| Crystal | Symmetry | System | Theory | Sommerfeld constant [mJ/(mol K²)] |
|---|---|---|---|---|
| cubic MoMnRuZn | No. 216 | - | PBEsol+DMFT | 31.616 |
| RhPdO2 | R-3m | -2.4% uniaxial strain along [0001] | PBEsol+DMFT | 1.808 |
| LiCa2RuO6 | I4/m | +0.8% uniaxial strain along [110] | PBEsol+DMFT | 21.19 |
| orthorhombic PdPtGe$_2$ | No. 31 | - | PBEsol+DMFT | 2.396 |
| hexagonal Ti$_3$Pd$_2$PtIn$_3$ | No. 189 | +2.4% [0001] uniaxial strain | PBEsol+DMFT | 27.936 |
| hexagonal ordered TaW$_{0.5}$Mo$_{0.5}$P$_2$ | No. 187 | - | PBEsol+DMFT | 4.404 |
| HfTiTa4 | F-43m | on the lattice of HfZrTa4 | PBEsol+DMFT | 38.964 |
| Ni2Rh2Pd | Immm | - | PBEsol+DMFT | 35.315 |